* Sc2O2S (0001) deposited on CrSBr (001): r2SCAN+rVV10 separation work 0.220 J/m², closest atomic contact across the interface 3.23 angstrom, interfacial dipole 0.0268 eV
* mullite-type Bi2Fe4O9: r2SCAN+U, by a search for non-collinear orders net moment μ_net with unconstrained spin directions 0.00 μB per formula unit
* Ti3CTe3 in P21/m: r2SCAN meta-GGA worst-axis ρ0λ 554 ×10⁻¹⁶ Ω m²
* amorphous Ga7Sb20Te57.7Se15.3: r2SCAN+D3 (remark: a learned potential made the glass) energy of formation -0.077 eV/atom
* Pt (111) deposited on RhSi (100): r2SCAN+rVV10 separation work 3.68 J/m², closest atomic contact across the interface 2.37 angstrom, junction contact potential 1.29 eV
* CsAu(SO4)2 in P21/c: r2SCAN meta-GGA n(O 2p) per atom summed over filled states 4.8, occupied O 2p band center relative to the valence band maximum -2.98 eV
* Mn-Fe-Pt-Ni compound Mn5FePt2Ni8 in P-1, ε_biax = -3% in the (001) plane: SevenNet-l3i5 (machine-learned potential) strain energy Es 15.31 meV per atom, direction-averaged in-plane stress σip (positive for tension) -6.890 GPa
* K3CeNp2O9 (potassium cerium neptunium oxide) in Cm: r2SCAN meta-GGA net spin moment with SOC 0.90 μB per formula unit